{"formula": "tetragonal PbInFr", "sg": "P4/nmm, tetragonal", "xc": "r²SCAN", "volume-specific absorption cross-section σ_abs/V of a small sphere in H₂O (400–700 nm) [μm²/μm³]": 17, "volume-specific absorption cross-section σ_abs/V of a small sphere in H₂O (700–1350 nm) [μm²/μm³]": 5.3}
{"formula": "cubic WCuPb2O6", "sg": "Fm-3m, cubic", "xc": "PBEsol+DMFT", "highest long-lived on-site d-electron moment in the paramagnetic (PM) phase [μ_B]": 0.912, "largest instantaneous d-shell moment m_inst [μ_B]": 0.967}
{"formula": "tetragonal SnTb5Te4", "sg": "I4/m, tetragonal", "xc": "r2SCAN+rVV10", "V/N [A^3/atom]": 29.2}
{"formula": "filled beta-Mn-type Pd2Mo3N", "xc": "r²SCAN", "volume-specific absorption cross-section σ_abs/V of a small sphere in H₂O (400–700 nm) [μm²/μm³]": 8.3, "volume-specific absorption cross-section σ_abs/V of a small sphere in H₂O (700–1350 nm) [μm²/μm³]": 2.7}
{"formula": "monoclinic SnBiF5", "sg": "Pc, monoclinic", "xc": "r2SCAN+rVV10", "ρ [g cm⁻³]": 6.56, "energy relative to competing phases [meV/atom]": 65, "cohesive energy per atom [eV atom⁻¹]": 4.00}
{"formula": "rhombohedral VCu3Te3S", "sg": "R3m, rhombohedral", "case": "(11-20) slab, top layer CuTe, then CuVTeS", "xc": "r²SCAN", "surface energy σ [J/m2]": 0.56}
{"formula": "orthorhombic Mn2LuO5", "sg": "Pbam, orthorhombic", "lab value": "Curie-Weiss temperature -415 K (single crystal, Curie-Weiss fit above 55 K, magnetic susceptibility)", "xc": "r2SCAN+U", "Weiss constant θ [K]": 21}
{"formula": "Ca0.5Sr0.5SnO3", "sg": "Pnma", "case": "random alloy", "xc": "HSE", "theoretical band gap Eg [eV]": 3.82}
{"formula": "delafossite AlAgO2", "sg": "R-3m, rhombohedral", "case": "substitutional carbon on the oxygen site", "xc": "r2SCAN with HSE06 band edges", "number of unpaired spins in charge state +1": 3, "number of unpaired spins in charge state 0": 2, "number of unpaired spins in charge state -1": 1}
{"formula": "orthorhombic Ag2CeSrF8", "sg": "Pmmm, orthorhombic", "xc": "r²SCAN", "principal component of the electric field gradient at the silver site [×10²¹ V/m²]": 3.40, "quadrupole asymmetry parameter for silver": 0.10, "principal component of the electric field gradient at the strontium site [×10²¹ V/m²]": -6.56, "quadrupole asymmetry parameter for strontium": 0.60, "magnitude of e²qQ/h at the Sr site [MHz]": 48.4, "highest nuclear quadrupole resonance frequency of strontium [MHz]": 7.83}
{"formula": "LiEu2H4", "sg": "I4/mmm", "xc": "r²SCAN", "unscreened intraband plasma energy [eV]": 1.79, "lowest plasmon energy [eV]": 9.83, "solar absorptance αs (opaque) [%]": 72, "visible transmittance T_vis at a film thickness of 10 nm [%]": 56, "spectral extent of optical hyperbolicity [eV]": 0.00, "mean interband ε″ (800–2500 nm)": 5.9}
{"formula": "monoclinic GaCuOS", "sg": "P21/c, monoclinic", "case": "antisite gallium on the copper sublattice", "xc": "r2SCAN with HSE06 band edges", "remark": "further charges may be stable", "spectral width of the emission at T = 300 K (h⁺ capture, initial q = +1) [eV]": 0.38}